Simulation summary

## TbHg2 (P6/mmm)
r²SCAN+D4 results
conventional cell volume: 70.50 Å³
number of formula units Z: 1
volume per atom: 23.50 Å³

## ZrPtIn (P-62c)
DFT (r2SCAN) results
conventional cell volume (18 atoms): 351.2 Å³

## Ag2In2Te3Se (Pc)
hybrid DFT (HSE06) results
cell volume: 522.7 Å³
number of atoms in the cell: 16
volume per atom: 32.67 Å³

## Ti2Ta4ZnGe (P4/mmm)
DFT (r2SCAN) results
unit cell volume (8 atoms): 133.3 Å³

## Sc6FeBi2 (P-62m)
DFT (r2SCAN) results
cell volume (9 atoms): 207.8 Å³

## BaAgAsO4 (Cmcm)
N12 results
conventional cell volume (28 atoms): 465.8 Å³

## CaGaAlSi (P-3m1)
DFT-PBEsol results
volume of the unit cell: 169.9 Å³
number of atoms in the cell: 8

## W2IrC (P-6m2)
DFT-PBE results
volume of the unit cell: 51.80 Å³
number of formula units Z: 1

## TaVS5 (I4mm)
DFT-PBE results
unit-cell volume: 448.5 Å³
number of atoms in the cell: 14

## Ti3Pt4In (Pmma)
DFT (r2SCAN) results
unit cell volume: 255.4 Å³
number of atoms in the cell: 16
volume per atom: 15.96 Å³

## Zn2SSe (R3m)
DFT (LDA) results
conventional cell volume (hexagonal axes, 12 atoms): 246.6 Å³
volume per atom: 20.55 Å³

## Zr3Nb2C4 (C2/m)
PET-MAD-S 1.6 (machine-learned potential) results
volume of the unit cell (18 atoms): 245.4 Å³

## Li2KInCl6 (R-3)
DFT (r2SCAN) results
unit cell volume (hexagonal axes): 797.0 Å³
number of atoms in the cell: 30
volume per atom: 26.57 Å³

## Al3B3N4P2 (P3m1)
rev-vdW-DF2 results
cell volume V (12 atoms): 159.7 Å³

## Li2Ba2PAs (P-6m2)
MACE-MPA-0 (machine-learned potential) results
cell volume (6 atoms): 157.8 Å³

## Rb2SnBr4Cl2 (I4/mmm)
MACE-MPA-0 (machine-learned potential) results
volume of the conventional unit cell: 637.8 Å³
number of formula units Z: 2
volume per atom: 35.43 Å³

## Fe2OCl4 (C2/m)
r²SCAN+U results
cell volume V (Z = 2): 352.2 Å³

## Ga4Al3BN4As4 (P3m1)
DFT-PBEsol results
unit cell volume: 248.7 Å³
number of formula units Z: 1

## ZrPt2Cu (I4/mmm)
TM results
unit cell volume (8 atoms): 123.4 Å³

## Fr3Sb2Cl9 (P-3m1)
r²SCAN+rVV10 results
unit cell volume (Z = 1): 461.6 Å³

## B6N5P (P-6m2)
PET-OMat-S+D3(BJ) (machine-learned potential) results
cell volume V (12 atoms): 122.9 Å³

## cubic BaTiO3 (Pm-3m)
DFT (LDA) results
unit cell volume (Z = 1): 61.41 Å³

## Li3SrN3 (P1)
DFT (r2SCAN) results
unit-cell volume: 91.56 Å³
number of atoms in the cell: 7

## Ba2ZnSb2 (Ibam)
r²SCANh results
unit cell volume: 722.4 Å³
number of atoms in the cell: 20